Fe2Co5Si [R-3m] was studied in revTPSS, where its cell volume (hexagonal axes, Z = 3) equals 256.3 Å³ and its volume per atom equals 10.68 Å³.
Within r2SCAN+D3(BJ)-ATM, AgAl7 [R-3m] is found to have a volume of the unit cell (hexagonal axes) of 380.8 Å³ and a number of formula units Z of 3.
Within r2SCAN meta-GGA, Zr2Ga3 [Fdd2] is found to have a unit cell volume (40 atoms) of 717.6 Å³.
Within r2SCAN+rVV10, Tl4SSe [C2/m] is found to have a volume of the conventional unit cell of 368.7 Å³ and a number of atoms in the cell of 12.
Within GGA-PBEsol, Pt3Fe3Co2 [P-4m2] is found to have a volume of the unit cell (8 atoms) of 101.7 Å³ and a volume per atom of 12.71 Å³.
Within r2SCAN+rVV10, Rb3OCl [Pnma] is found to have a volume of the unit cell (Z = 4) of 569.8 Å³.
Within r2SCAN+rVV10, Ba2Ge [Pnma] is found to have a unit cell volume (12 atoms) of 456.8 Å³ and a volume per atom of 38.07 Å³.
Within r2SCAN-L, Ta2MoN3 [R32] is found to have a unit cell volume (hexagonal axes, 18 atoms) of 192.1 Å³ and a volume per atom of 10.67 Å³.
Within GGA-PBEsol, IrCr2PO8 [Cmmm] is found to have a cell volume V (Z = 2) of 220.7 Å³.
CsZnBiBr6 [P312] was studied in DFT-LDA, where its volume of the conventional unit cell equals 327.1 Å³ and its number of atoms in the cell equals 9.
Within r2SCAN meta-GGA, Na2PdPtP2S8 [Fmmm] is found to have a unit cell volume (Z = 4) of 1334 Å³ and a volume per atom of 23.83 Å³.
Bi2S3 [R-3m] was studied in PBE+D3(BJ), where its volume of the conventional unit cell (hexagonal axes) equals 381.2 Å³ and its number of atoms in the cell equals 15.
In2CrGeSe6 [C2/c] was studied in r2SCAN+rVV10, where its unit cell volume equals 988.8 Å³ and its number of atoms in the cell equals 40.
Within GGA-PBE, Ni2Cd6Zn5 [I-43m] is found to have a cell volume V (Z = 4) of 885.6 Å³ and a volume per atom of 17.03 Å³.
ordered SrZn2Ga0.5Al1.5 [P-4m2] was studied in r2SCAN meta-GGA, where its unit-cell volume equals 205.5 Å³ and its number of atoms in the cell equals 10.
HfSnO4 [P4/mmm] was studied in GGA-PBEsol, where its unit cell volume equals 64.76 Å³ and its number of formula units Z equals 1.
Within r2SCAN meta-GGA, alpha-KNO3 [Pnma] is found to have a cell volume (20 atoms) of 310.6 Å³.
Within r2SCAN meta-GGA, LiCa2Pt2 [Immm] is found to have a unit cell volume (Z = 2) of 207.5 Å³.
stannite-type Cu2CdGeTe4 was studied in PET-OMat-S+D3(BJ) (machine-learned potential), where its cell volume V equals 450.5 Å³ and its number of formula units Z equals 2.
Within SevenNet-0 (machine-learned potential), YInGa2O6 [R3] is found to have a conventional cell volume (hexagonal axes) of 360.7 Å³ and a number of atoms in the cell of 30.
Within PET-MAD-S 1.6 (machine-learned potential), Cu2CdSnS2Se2 [Amm2] is found to have a volume of the unit cell of 730.7 Å³ and a number of atoms in the cell of 32.
Within SevenNet-l3i5 (machine-learned potential), ordered Ge0.5Si0.5C [P3m1] is found to have a unit cell volume of 90.65 Å³ and a number of atoms in the cell of 8.
Gd2CoSi3 [P6/mmm] was studied in PBE+U, where its cell volume equals 227.2 Å³ and its number of formula units Z equals 2.
TiIrCu [I4mm] was studied in MACE-MPA-0 (machine-learned potential), where its conventional cell volume (Z = 2) equals 85.11 Å³.
PdPt2Sn4 [C2/m] was studied in r2SCAN meta-GGA, where its unit cell volume (Z = 2) equals 301.7 Å³.
Within r2SCAN meta-GGA, Tl4(OCN)Cl3 [Cm] is found to have a unit cell volume (Z = 2) of 540.4 Å³.
Within r2SCAN meta-GGA, Ba2GaSi3 [Pmm2] is found to have a volume of the conventional unit cell of 155.0 Å³ and a number of formula units Z of 1.
AcS2 [Pnma] was studied in r2SCAN meta-GGA, where its unit cell volume (24 atoms) equals 612.5 Å³ and its volume per atom equals 25.52 Å³.
Within SevenNet-l3i5 (machine-learned potential), LiHF2 [R-3m] is found to have a volume of the conventional unit cell (hexagonal axes) of 106.8 Å³ and a number of formula units Z of 3.
C10H18Br2N4O2Sn [P-1] was studied in rVV10 (remark: doubtful: the cell isn't fully relaxed), where its unit cell volume (Z = 1) equals 410.8 Å³.
C4H5O2N3 [P1] was studied in r2SCAN+D4, where its volume of the conventional unit cell (Z = 1) equals 130.5 Å³.
Within PBE+D3(BJ), NbNBr [P3m1] is found to have a volume of the conventional unit cell (3 atoms) of 52.23 Å³.